DFT (PBEsol) predicts that GaAl₃N₂As₂ in P3m1, No. 156 has a unit cell volume of 129.8 Å³, a number of formula units Z of 1 and a volume per atom of 16.22 Å³. r2SCAN+rVV10 gives CsAgSrCl₄ in P2₁/m, No. 11 a unit cell volume of 421.1 Å³ and a number of formula units Z of 2. DFT (PBEsol) predicts that LaBiIn₂O₆ in Pmn2₁, No. 31 has a unit-cell volume of 276.0 Å³ and a number of atoms in the cell of 20. DFT (PBEsol) gives Ca2Ru2O7 in Fd-3m a volume of the unit cell (88 atoms) of 1040 Å³ and a volume per atom of 11.82 Å³. r2SCAN+U+rVV10 predicts that RbInCrBr₆ in P312, No. 149 has a unit cell volume (Z = 1) of 312.0 Å³. SevenNet-0 (machine-learned potential) gives La2Rh in R-3m a unit cell volume (hexagonal axes) of 281.6 Å³ and a number of formula units Z of 3. DFT (PBEsol) predicts that TiPtNi₂Ge₂ in P4mm, No. 99 has a unit cell volume (Z = 1) of 81.64 Å³. MACE-MPA-0 (machine-learned potential) predicts that Ti₃Co₃SiGe₂ in P6̄, No. 174 has a cell volume V of 121.9 Å³, a number of formula units Z of 1 and a volume per atom of 13.54 Å³.